| Crystal | Symmetry | Method | Result |
|---|---|---|---|
| BaZrP2 | P4/nmm | r2SCAN | unit cell volume 230.6 Å³; number of formula units Z 2 |
| Mg₄GeHfO₈ | P3m1 | PBEsol | unit cell volume (14 atoms) 161.9 Å³ |
| Pb2Cd6Se4Te3S | Fmm2 | r2SCAN | unit cell volume 2123 Å³; number of formula units Z 4 |
| Sc4ZrNi5 | P4/mmm | r2SCAN | unit cell volume 158.4 Å³; number of formula units Z 1; volume per atom 15.84 Å³ |
| Rh₂Si | Pnma | r²SCAN-L | unit cell volume 161.0 Å³; number of atoms in the cell 12 |
| Cu₄Cd₂HfSnS₈ | Amm2 | r2SCAN | unit cell volume 676.3 Å³; number of atoms in the cell 32 |
| WTaS₄ | P2/m | PBE+D3(BJ) | unit cell volume (12 atoms) 215.0 Å³ |
| Cs₂NaAlCl₆ | Fm3̄m | PBEsol | unit cell volume (40 atoms) 1064 Å³ |
| TiNbWAg | Pmmm | PBEsol | unit cell volume (Z = 1) 65.37 Å³ |
| GaY₂BN₄ | Pmm2 | rev-vdW-DF2 | unit cell volume 104.7 Å³; number of formula units Z 1 |
| MnFeGa₂ | P4/mmm | r²SCAN+rVV10 | unit cell volume 53.04 Å³; number of atoms in the cell 4 |
| LiScGeO₄ | Pnma | r2SCAN | unit cell volume 316.7 Å³; number of atoms in the cell 28; volume per atom 11.31 Å³ |